NiTi6N4 (Cmcm) by r²SCAN+DMFT at 600 K with no U on the anions => weight of the conductivity under 0.5 eV by DMFT, as a share of the bands' 83 %, daylight transmittance of a metal's 10 nm film by DMFT 31 %, solar absorptance of a flat surface by DMFT 43.2 %, absorption coefficient at 5000 nm by DMFT 28.4 per μm, reflectance at 5000 nm by DMFT 85 %, paramagnet's gap in DMFT's optics 0.0 eV